crystal	space group	method	result
trigonal Pd₂AuSn₂	P3m1	DFT-r2SCAN	n(Pd 4d) per atom summed over filled states 9.4; occupied Pd 4d band centre relative to E_F -3.43 eV; n(Au 5d) per atom summed over filled states 9.7; occupied Au 5d band centre relative to E_F -4.54 eV; n(Sn 5s) per atom summed over filled states 1.5; occupied Sn 5s band centre relative to E_F -7.54 eV
hexagonal YIr₂Al₃	P6/mmm	DFT-r2SCAN	n(Y 4d) per atom summed over filled states 2.1; occupied Y 4d band centre relative to E_F -2.29 eV; n(Ir 5d) per atom summed over filled states 8.2; occupied Ir 5d band centre relative to E_F -2.95 eV; n(Al 3p) per atom summed over filled states 2.2; occupied Al 3p band centre relative to E_F -3.97 eV
La6Mg23S	Fm-3m	DFT-r2SCAN	n(La 5d) per atom summed over filled states 2.8; occupied La 5d band centre relative to E_F -1.31 eV; n(La 4f) per atom summed over filled states 0.1; occupied La 4f band centre relative to E_F -1.08 eV; n(S 3p) per atom summed over filled states 4.5; occupied S 3p band centre relative to E_F -4.36 eV
monoclinic ordered PdGe₀.₇₅Si₀.₂₅	Pm	DFT-r2SCAN	n(Pd 4d) per atom summed over filled states 9.2; occupied Pd 4d band centre relative to E_F -4.18 eV; n(Ge 4s) per atom summed over filled states 1.5; occupied Ge 4s band centre relative to E_F -8.99 eV; n(Ge 4p) per atom summed over filled states 2.6; occupied Ge 4p band centre relative to E_F -4.03 eV
monoclinic Ca₃La₂Ir₃O₁₄	C2/m	DFT-r2SCAN	n(La 5d) per atom summed over filled states 1.1; occupied La 5d band centre relative to E_F -3.07 eV; n(La 4f) per atom summed over filled states 0.2; occupied La 4f band centre relative to E_F -1.86 eV; n(Ir 5d) per atom summed over filled states 6.2; occupied Ir 5d band centre relative to E_F -4.55 eV
tetragonal Sr₂Pt₄BiAs₃	P4̄m2	DFT-r2SCAN	n(As 4s) per atom summed over filled states 1.7; occupied As 4s band centre relative to E_F -11.59 eV; n(As 4p) per atom summed over filled states 3.7; occupied As 4p band centre relative to E_F -4.16 eV
orthorhombic TbNiGa	Pnma	DFT-r2SCAN	n(Ga 4p) per atom summed over filled states 2.4; occupied Ga 4p band centre relative to E_F -2.42 eV
tetragonal Sc₂AlGe₂	P4/mbm	DFT-r2SCAN	n(Sc 3d) per atom summed over filled states 2.0; occupied Sc 3d band centre relative to E_F -2.30 eV; n(Al 3p) per atom summed over filled states 2.2; occupied Al 3p band centre relative to E_F -4.22 eV; n(Ge 4s) per atom summed over filled states 1.3; occupied Ge 4s band centre relative to E_F -9.63 eV